| Crystal | Symmetry | System | Functional | Seebeck coefficient at 300 K (doping 1e+18 per cm³) [μV/K] | Seebeck coefficient at 300 K (doping 1e+19 per cm³) [μV/K] | Seebeck coefficient at 300 K (doping 1e+20 per cm³) [μV/K] |
|---|---|---|---|---|---|---|
| ZnSnAsP | R3m | electrons | HSE06 + spin-orbit coupling | -184 | -78 | -79 |